{"compound": "Ca30FeVO32", "space_group": "P4/mmm", "method": "r2SCAN+U", "remark": "the magnetic order is undecided", "total moment μ_tot [μB per formula unit]": 7.00}
{"compound": "Na5Cr(PO4)2F2", "space_group": "P-3", "method": "r2SCAN+U", "remark": "the magnetic order is undecided", "magnetic moment [μB/formula unit]": 3.00}
{"compound": "CsLuCdTe3", "space_group": "Cmcm", "method": "r2SCAN+rVV10", "magnetic moment per formula unit [μB]": 0.00}
{"compound": "CeNpSe2S", "space_group": "Cmcm", "method": "r2SCAN+rVV10", "magnetic moment [μB per formula unit]": 5.0}
{"compound": "Ca4GeSi4O14·5H2O", "space_group": "P1", "method": "r2SCAN+rVV10", "total magnetic moment [μB/formula unit]": 0.00}
{"compound": "V2SiC", "space_group": "P63/mmc", "method": "r2SCAN meta-GGA", "magnetic moment [μB per formula unit]": 0.00}
{"compound": "LaEuO3", "space_group": "P3m1", "method": "DFT (PBEsol)", "magnetic moment [μB per formula unit]": 6.0}
{"compound": "FeTaTe4", "space_group": "P2/m", "method": "DFT-LDA", "remark": "another spin order may be lower", "net moment m per formula unit [Bohr magnetons]": 1.00}
{"compound": "Mn2Te3", "space_group": "R-3c", "method": "r2SCAN meta-GGA", "magnetic moment per formula unit [μB]": 0.00}
{"compound": "PbBiO2Cl", "space_group": "Cmmm", "method": "r2SCAN+rVV10", "total magnetic moment per formula unit [μB]": 0.00}
{"compound": "V2NbFe", "space_group": "P4/mmm", "method": "r2SCAN meta-GGA", "remark": "doubtful", "magnetic moment per formula unit [μB]": 0.19}
{"compound": "Cs2AgVBr6", "space_group": "Fm-3m", "method": "r2SCAN+U+rVV10", "net moment m per formula unit [Bohr magnetons]": 0.00}
{"compound": "Fe2Co2Ni", "space_group": "I4mm", "method": "DFT (PBEsol)", "remark": "another spin order may be lower", "magnetic moment [μB per formula unit]": 8.61}
{"compound": "FrTlSn2Po6", "space_group": "P1", "method": "r2SCAN meta-GGA", "net magnetic moment [μB per formula unit]": 0.00}
{"compound": "K3MoBr6", "space_group": "Fm-3m", "method": "DFT (PBEsol)", "remark": "another spin order may be lower", "magnetic moment per formula unit [μB]": 3.0}
{"compound": "CrRuO4", "space_group": "P-421m", "method": "r2SCAN+U", "magnetic moment [μB per formula unit]": 0.00}
{"compound": "LiMnCl4", "space_group": "Fdd2", "method": "r2SCAN+U", "total moment μ_tot [μB per formula unit]": 4.00}
{"compound": "BaTh4Ir5", "space_group": "Cmcm", "method": "DFT (PBE)", "net moment per formula unit [μB]": 0.00}
{"compound": "RuCoSi2", "space_group": "P21", "method": "DFT-LDA", "total spin moment [μB/formula unit]": 0.00}
{"compound": "SrPdGa2", "space_group": "R-3m", "method": "r2SCAN meta-GGA", "total magnetic moment [μB per formula unit]": 0.62}
{"compound": "ReIrBe2", "space_group": "Fm-3m", "method": "r2SCAN meta-GGA", "total spin moment per formula unit [μB]": 1.94}
{"compound": "Fe3Al", "space_group": "Fm-3m", "method": "DFT (PBE)", "magnetic moment [μB per formula unit]": 6.0}
{"compound": "ZrTc2Te", "space_group": "Fm-3m", "method": "r2SCAN+rVV10", "net magnetic moment [μB/formula unit]": 0.00}
{"compound": "Eu4Sn3S2Te5", "space_group": "Cm", "method": "DFT (PBEsol)", "remark": "another spin order may be lower", "magnetic moment [μB/formula unit]": 28.0}
{"compound": "HfCo2Zn", "space_group": "Fm-3m", "method": "r2SCAN meta-GGA", "total magnetic moment per formula unit [μB]": 0.00}
{"compound": "AgF4", "space_group": "I41md", "method": "DFT (PBE)", "total magnetic moment [μB/formula unit]": 0.00}
{"compound": "CaMoO3", "space_group": "C2/c", "method": "r2SCAN+U", "total spin moment per formula unit [μB]": 0.00}
{"compound": "Li4PbCrO6", "space_group": "C2", "method": "r2SCAN meta-GGA", "total moment μ_tot [μB per formula unit]": 0.00}
{"compound": "Li5CuN2", "space_group": "Immm", "method": "r2SCAN meta-GGA", "total spin moment [μB per formula unit]": 0.00}
{"compound": "B1 NpSe", "method": "HSE06 hybrid DFT", "remark": "another spin order may be lower", "net moment [μB/formula unit]": 4.21}
{"compound": "CoPtGa2O6", "space_group": "I212121", "method": "r2SCAN+U", "total magnetic moment [μB per formula unit]": 0.00}
{"compound": "Cs3Ga3Te2S4", "space_group": "C2/c", "method": "r2SCAN meta-GGA", "net moment per formula unit [μB]": 0.00}